[PBEsol+DMFT] CrPd9Au2 (I4/mmm, no. 139), ordering with I4/mmm symmetry, 67% of pairs unlike: largest long-lived d-shell local moment in the paramagnetic state = 4.368 μ_B, largest instantaneous d-shell magnetic moment = 4.447 μ_B
[PBEsol+DMFT] C40 TiSi2 (P6222), at 4.5 GPa: largest long-lived d-shell local moment in the paramagnetic state = 0.082 μ_B, largest instantaneous d-shell magnetic moment = 1.639 μ_B, mass enhancement m*/m = 1.092
[PBEsol+DMFT] Rh3Sb (P63/mmc, no. 194): largest long-lived d-shell local moment in the paramagnetic state = 0.103 μ_B, largest instantaneous d-shell magnetic moment = 1.232 μ_B, mass enhancement m*/m = 1.198
[PBEsol+DMFT] Ta4Ni (I4/m, no. 87): largest long-lived d-shell local moment in the paramagnetic state = 0.129 μ_B, largest instantaneous d-shell magnetic moment = 1.073 μ_B, mass enhancement m*/m = 1.091
[PBEsol+DMFT] LiNi5 (R32, no. 155): largest long-lived d-shell local moment in the paramagnetic state = 0.340 μ_B, largest instantaneous d-shell magnetic moment = 1.023 μ_B, mass enhancement m*/m = 2.278
[PBEsol+DMFT] MnPt5Sb (P4/mmm): largest long-lived d-shell local moment in the paramagnetic state = 3.990 μ_B, largest instantaneous d-shell magnetic moment = 4.087 μ_B
[PBEsol+DMFT] Lu2PdAg (P4/mmm): largest long-lived d-shell local moment in the paramagnetic state = 0.020 μ_B, largest instantaneous d-shell magnetic moment = 0.767 μ_B, mass enhancement m*/m = 1.004
[PBEsol+DMFT] MnAu5Cu6 (Immm): largest long-lived d-shell local moment in the paramagnetic state = 3.711 μ_B, largest instantaneous d-shell magnetic moment = 3.812 μ_B
[PBEsol+DMFT] FeCl2F6 (R-3, no. 148), under an applied pressure of 1.5 GPa: largest long-lived d-shell local moment in the paramagnetic state = 2.947 μ_B, largest instantaneous d-shell magnetic moment = 3.156 μ_B
[PBEsol+DMFT] YCoAl2 (Cmcm, no. 63): largest long-lived d-shell local moment in the paramagnetic state = 0.128 μ_B, largest instantaneous d-shell magnetic moment = 1.368 μ_B, mass enhancement m*/m = 1.154
[PBEsol+DMFT] Ta2NbAsN2 (Amm2, no. 38): largest long-lived d-shell local moment in the paramagnetic state = 0.020 μ_B, largest instantaneous d-shell magnetic moment = 1.631 μ_B, mass enhancement m*/m = 1.042
[PBEsol+DMFT] CuNi2VS4 (P-42m, no. 111): largest long-lived d-shell local moment in the paramagnetic state = 0.465 μ_B, largest instantaneous d-shell magnetic moment = 1.770 μ_B, mass enhancement m*/m = 1.960